We ran r2SCAN+rVV10 on rhombohedral LiHfS2 in R3m, rhombohedral and found that its transport spin polarisation Pt (negative for minority spin) is 0.00 %, its square root of the Fermi-surface average of v_F² is 6.31 10⁵ m/s, its smallest principal value of the plasma frequency tensor is 1.18 eV, its resistivity–MFP product is 17.0 10⁻¹⁶ Ω m², its ρλ figure of merit along the optimum axis is 11.7 10⁻¹⁶ Ω m² and its product of bulk resistivity and mean free path along the least favourable axis is 188.0 10⁻¹⁶ Ω m². We ran r2SCAN+rVV10 on Cu5TeS4 in R-3m and found that its crystal density is 5.33 g/cc, its ΔE vs. competing phases is 18 meV atom⁻¹, its cohesive energy is 3.78 eV per atom and its density of states at the Fermi level is 0.52 per eV per atom. We ran HSE06 hybrid DFT on CuCoSe4 in P21/c and found that its calculated energy gap is 0.00 eV. When tetragonal ScTi2Ru3 in P4/mmm, tetragonal is calculated with r2SCAN meta-GGA, the CIE 1976 lightness is 79, the a* is 4, the CIELAB yellow-blue coordinate b* is -2 and the colour coordinate C* (CIELAB) is 5. When Ba2IrO5 in Pnma is calculated with r2SCAN meta-GGA, the absolute value of the spin moment μS at the Ir site (SOC included) is 0.96 μB. When Mo2WPt6Cu3 in Cmmm (+2% biaxial strain in the (001) plane, other dimensions held) is calculated with r2SCAN+SOC, the electronic density of states near the Fermi level (within about 0.4 eV) is 0.543 states/eV per atom. When the tetragonal ReSiB (211) surface in I4mm, tetragonal is calculated with r2SCAN meta-GGA, the E_surf is 2.38 J/m2. When tetragonal V5B2S in I4/mcm, tetragonal is calculated with r2SCAN meta-GGA, the reflectance at 450 nm is 53 %, the reflectance at 550 nm is 55 %, the reflectance at 633 nm is 55 % and the reflectance at 650 nm is 55 %.